Simulation summary

We ran vdW-DF3-opt1 on CdSn4Te5 (I4) and found that its unit cell volume is 617.9 Å³, its number of formula units Z is 2 and its volume per atom is 30.90 Å³.
When Li$_4$Ca$_3$Mn$_2$N$_6$ (C2/m) is calculated with r2SCAN, the unit cell volume is 340.8 Å³ and the number of formula units Z is 2.